[r2SCAN+U] FeHfSbO6 (space group P42nm, tetragonal): sizes of spin moments (with spin-orbit coupling, Fe) = 4.06 μB
[r²SCAN] Tc2Ru3C (space group P-6m2, hexagonal): volume = 12.4 Å³/atom
[r²SCAN] LaPdGa6 (space group P4/mmm, tetragonal): superconducting gap = 0.085 meV, London penetration depth = 51 nm, coherence length = 1300 nm, Sommerfeld coefficient with phonon enhancement = 8.0 mJ/(K² mol of formula units), states of both spins at Fermi level = 0.29 per eV per atom, plasma energy = 4.7 eV
[r2SCAN+rVV10 with HSE06 band edges] triclinic HZO(110) [baddeleyite (110)]/zinc hexafluorostannate (11-20) interface: valence offset (film less substrate) = 1.97 eV, conduction offset (film less substrate) = 1.01 eV
[r2SCAN+SOC] HfTiMo2N2 (space group Pm, monoclinic), neutral Ti_Hf defect, periodic cell with 24 atoms: density of states within about 0.4 eV of the Fermi level = 0.456 states/eV per atom
[r²SCAN] GaN, P_N-Ga_i: binding energy (positive if they attract) (P_N(0) + Ga_i(+3) → P_N–Ga_i(+3)) = 0.57 eV, binding energy (positive if they attract) (P_N(0) + Ga_i(+1) → P_N–Ga_i(+1)) = 0.63 eV
[r²SCAN] Y4PdTe (space group Pnma, orthorhombic): net moment = 0.27 μB/atom
[r²SCAN] Ti4Ta2NbMo2 (space group P-1): states at the Fermi level per eV per atom of its element (Ti 3d) = 1.22, states at the Fermi level per eV per atom of its element (Ta 5d) = 0.79, states at the Fermi level per eV per atom of its element (Nb 4d) = 1.02, states at the Fermi level per eV per atom of its element (Mo 4d) = 0.57
[r²SCAN] Ge2ON2 (space group Imm2, orthorhombic), at T = 300 K: lattice thermal conductivity = 60 W/(m K), isotopically pure lattice thermal conductivity = 65 W/(m K), lattice thermal conductivity in 100 nm grains = 26 W/(m K), lattice thermal diffusivity = 30 mm²/s, isochoric heat capacity = 2.01 MJ/(m³ K), heat capacity weighted anharmonic linewidth percent of frequency = 0.70
[r²SCAN] MnAl2Si (space group P63/mmc, hexagonal): colour CIELAB (L*) = 68, colour CIELAB (a*) = 2, colour CIELAB (b*) = -4, colour CIELAB (C*) = 5
[r2SCAN with spin–orbit coupling] TiCrNi6 (space group P-6m2): magnetic anisotropy constant = 0.10 MJ/m³, magnetic anisotropy energy = 0.056 meV per magnetic atom
[r²SCAN] AgRuSbO6 (space group C2/c), 99Ru Mössbauer spectrum: isomer shift against Ru metal (Ru) = 0.08 mm/s, quadrupole coupling (Ru) = 0.20 mm/s, field gradient Vzz (Ru) = 2.57 ×10²¹ V/m², field gradient's asymmetry (Ru) = 0.63